Simulation summary

r2SCAN run on Ca2In [I4/mmm] finished: mean Fermi velocity = 6.008 10⁵ m/s
r2SCAN+D3(BJ)-ATM run on rhombohedral ZnSi [R3̄m], on the lattice of ZnAl (remark: doubtful) finished: mean Fermi velocity = 11.31 10⁵ m/s